{"formula": "O4TiV", "sg": "P-42_1m", "xc": "SevenNet-0 (machine-learned potential)", "unit cell volume [Å³]": 127.4, "number of atoms in the cell": 12}
{"formula": "CaNi4Sb2", "sg": "I4/mcm", "xc": "r2SCAN", "unit cell volume [Å³]": 453.0, "number of atoms in the cell": 28}
{"formula": "La2CrCu3P4", "sg": "P-4m2", "xc": "PBEsol", "unit cell volume (10 atoms) [Å³]": 164.4, "volume per atom [Å³]": 16.44}
{"formula": "Al2RuTi", "sg": "P-6m2", "xc": "LDA", "unit cell volume (4 atoms) [Å³]": 58.45}
{"formula": "Co3H2K2O10V2", "sg": "C2/m", "xc": "r2SCAN+U", "unit cell volume (38 atoms) [Å³]": 457.9}
{"formula": "Ga2GeS", "sg": "I-42d", "xc": "HSE06", "unit cell volume (Z = 4) [Å³]": 356.8}
{"formula": "FeMnNi4Pt2", "sg": "Pmm2", "xc": "PBEsol", "unit cell volume (Z = 1) [Å³]": 96.57, "volume per atom [Å³]": 12.07}
{"formula": "Na", "sg": "Im-3m", "xc": "r2SCAN", "unit cell volume (2 atoms) [Å³]": 75.34}
{"formula": "KRbS3", "sg": "Cmc2_1", "xc": "optB88-vdW", "unit cell volume (Z = 4) [Å³]": 563.6}
{"formula": "LaPt", "sg": "P6_3/mmc", "xc": "HSE06", "unit cell volume (4 atoms) [Å³]": 106.4, "volume per atom [Å³]": 26.60}
{"formula": "VCrB2", "sg": "Amm2", "xc": "r2SCAN", "unit cell volume (8 atoms) [Å³]": 68.64}
{"formula": "Na2S", "sg": "Pnma", "xc": "PET-OMAD-S (machine-learned potential)", "unit cell volume (12 atoms) [Å³]": 253.1, "volume per atom [Å³]": 21.09}